First-principles data

formula  symmetry  method  vibrational entropy S_vib at T = 50 K [J/(mol K)]  vibrational entropy S_vib at T = 100 K [J/(mol K)]  vibrational entropy S_vib at T = 200 K [J/(mol K)]  vibrational entropy S_vib at T = 298 K [J/(mol K)]  vibrational entropy S_vib at T = 600 K [J/(mol K)]  vibrational entropy S_vib at T = 1000 K [J/(mol K)]
BiNiTaO6  P4_2nm  r2SCAN+U  12.6  45.9  118.8  180.9  316.8  426.6
RbLaW2O8  C2/m  r2SCAN  28  84  190  272  451  596